gadolinium ditelluride in P4/nmm | r2SCAN+rVV10 | Gd 5d orbital occupancy per atom 2.0 | Gd 4f orbital occupancy per atom 7.1 | barycentre of the filled part of the Gd 4f band referenced to the Fermi energy -6.21 eV | Te 5s orbital occupancy per atom 1.8 | barycentre of the filled part of the Te 5s band referenced to the Fermi energy -11.65 eV | Te 5p orbital occupancy per atom 4.4
AgScTe3 in P21/m | r2SCAN+rVV10 | Ag 4d orbital occupancy per atom 9.9 | barycentre of the filled part of the Ag 4d band referenced to the Fermi energy -4.75 eV | Sc 3d orbital occupancy per atom 1.8 | barycentre of the filled part of the Sc 3d band referenced to the Fermi energy -2.66 eV | Te 5s orbital occupancy per atom 1.8 | barycentre of the filled part of the Te 5s band referenced to the Fermi energy -11.69 eV